Calculated properties

When monoclinic In$_{5}$Al$_{2}$GaS$_{8}$ (C2) is calculated with DFT (PBEsol), the conventional cell volume (32 atoms) is 726.9 Å³ and the volume per atom is 22.72 Å³.
When trigonal Cr$_{2}$Ru (P-3m1) is calculated with DFT (r2SCAN) (remark: doubtful), the volume of the unit cell is 79.30 Å³ and the number of atoms in the cell is 6.
When tetragonal Nb$_{7}$IrGa$_{24}$ (P4/mmm) is calculated with DFT (r2SCAN), the unit-cell volume (Z = 1) is 499.8 Å³.
We ran r2SCAN+rVV10 on LaCBr (C2/m) and found that its unit cell volume (12 atoms) is 301.9 Å³.
When Ti2CAs (P63/mmc) is calculated with DFT-LDA, the cell volume V is 101.2 Å³ and the number of formula units Z is 2.
We ran vdW-DF-C09 on BaSrHf2O6 (Imm2) and found that its unit cell volume is 280.3 Å³ and its number of atoms in the cell is 20.
When trigonal Sc$_{2}$TeO$_{6}$ (scandium tellurate) (P312) is calculated with hybrid DFT (HSE06), the cell volume V (Z = 1) is 105.8 Å³ and the volume per atom is 11.76 Å³.
We ran r2SCAN+rVV10 on monoclinic La$_{2}$BrCl$_{5}$ (Pm) and found that its cell volume is 216.4 Å³, its number of atoms in the cell is 8 and its volume per atom is 27.05 Å³.
When trigonal GaB$_{2}$NSb$_{2}$ (P3m1) is calculated with DFT (PBEsol), the unit cell volume is 96.23 Å³ and the number of atoms in the cell is 6.
When Mg3RhCu2 (P4/mmm) is calculated with optPBE-vdW, the unit cell volume is 93.56 Å³, the number of formula units Z is 1 and the volume per atom is 15.59 Å³.
We ran PET-OMAD-S (machine-learned potential) on tetragonal LuRu$_{2}$Si$_{2}$ (I4/mmm) and found that its unit cell volume (10 atoms) is 158.5 Å³ and its volume per atom is 15.85 Å³.
We ran DFT (r2SCAN) on cubic CaSrSn$_{2}$O$_{6}$ (Fm-3m) and found that its volume of the conventional unit cell is 529.7 Å³, its number of formula units Z is 4 and its volume per atom is 13.24 Å³.
We ran DFT (PBEsol) on orthorhombic TiAg (Imma) and found that its unit cell volume (16 atoms) is 264.8 Å³.
When tetragonal RuAl$_{2}$ (I4/mmm) is calculated with revTPSS, the volume of the unit cell is 82.28 Å³ and the number of formula units Z is 2.
We ran DFT (PBE) on cubic ZnTe (zinc telluride) (P-43n) and found that its unit cell volume (Z = 8) is 434.6 Å³.
When La3RuIn (P63/mmc) is calculated with DFT (r2SCAN), the unit cell volume (10 atoms) is 301.4 Å³.
When hexagonal Ra$_{2}$CuSbF$_{2}$ (P6$_{3}$/mmc) is calculated with DFT (PBEsol), the unit-cell volume (Z = 2) is 306.1 Å³ and the volume per atom is 25.51 Å³.
When rhombohedral MgSi(BO$_{3}$)$_{2}$ (R-3) is calculated with hybrid DFT (HSE06), the volume of the conventional unit cell (hexagonal axes, Z = 3) is 245.7 Å³.
We ran PET-OMat-S (machine-learned potential) on SnHgSeTe (Pmm2) and found that its unit cell volume is 121.0 Å³ and its number of atoms in the cell is 4.
When cubic LiSr(O$_{2}$)$_{3}$ (Pm-3) is calculated with DFT (PBE), the conventional cell volume is 93.44 Å³ and the number of atoms in the cell is 8.
When CdMnGa4S8 (P-4) is calculated with r2SCAN+rVV10, the conventional cell volume is 306.7 Å³ and the number of atoms in the cell is 14.
We ran PET-OMAD-S (machine-learned potential) on monoclinic Ti$_{2}$TaSi$_{4}$Ge$_{2}$ (C2) and found that its cell volume is 260.9 Å³, its number of formula units Z is 2 and its volume per atom is 14.49 Å³.
We ran DFT (PBE) on W3SbS4Br (P31m) and found that its unit-cell volume is 224.1 Å³ and its number of formula units Z is 1.
We ran r2SCAN+rVV10 on monoclinic Zn$_{3}$InAl$_{5}$Se$_{12}$ (C2) and found that its cell volume (42 atoms) is 1022 Å³ and its volume per atom is 24.33 Å³.
When tetragonal HgF (mercurous fluoride) (I4/mmm) is calculated with MACE-MPA-0 (a learned potential that was trained on PBE), at its own relaxed structure and not DFT's, the unit cell volume is 170.5 Å³ and the number of atoms in the cell is 8.
We ran DFT (r2SCAN) on monoclinic Ba$_{4}$Lu$_{2}$O$_{4}$(O$_{2}$)$_{3}$ (P2/c) and found that its volume of the conventional unit cell is 522.9 Å³, its number of atoms in the cell is 32 and its volume per atom is 16.34 Å³.
We ran hybrid DFT (HSE06) on cubic Po$_{3}$TeO$_{8}$ (Ia-3) and found that its volume of the unit cell (Z = 8) is 1436 Å³ and its volume per atom is 14.96 Å³.
We ran DFT (PBEsol) on orthorhombic Ca$_{5}$Ga$_{2}$P$_{4}$ (Cmce) and found that its conventional cell volume (44 atoms) is 1154 Å³ and its volume per atom is 26.23 Å³.
When M-samarium tantalate is calculated with DFT (r2SCAN), the conventional cell volume (Z = 4) is 308.6 Å³.
When tetragonal Hf$_{4}$NbC$_{5}$ (I4/mmm) is calculated with DFT (r2SCAN), the volume of the unit cell is 244.4 Å³ and the number of formula units Z is 2.
When hexagonal Sc$_{5}$Rh$_{3}$ (P6$_{3}$/mcm) is calculated with DFT (r2SCAN), the conventional cell volume (Z = 2) is 301.0 Å³ and the volume per atom is 18.81 Å³.
We ran DFT (PBEsol) on rhombohedral Ti$_{2}$V$_{2}$C$_{3}$N (R-3m) and found that its cell volume V (hexagonal axes) is 219.3 Å³, its number of atoms in the cell is 24 and its volume per atom is 9.138 Å³.